Simulation summary

compound & space group & functional & onset of empty d states above EC in HSE06-based G0W0 [eV] \\
\hline
In3MoO6 & P1, triclinic & spin-polarised G₀W₀@HSE06 & 2.90 \\